Computed values

| Crystal | Symmetry | Theory | Energy above hull [meV/atom] | Cohesive energy [eV/atom] | States at Fermi level [per eV per atom] | Unenhanced Sommerfeld coefficient [mJ/(mol K²)] | Density [g/cm³] |
|---|---|---|---|---|---|---|---|
| Nb4GaC2 | Cmcm, orthorhombic | r²SCAN | 26 | 6.85 | 0.42 | 7.00 | 7.91 |
| Y2Ni | C2/m | r²SCAN | 6 | 4.55 | 0.85 | 6.03 | 5.34 |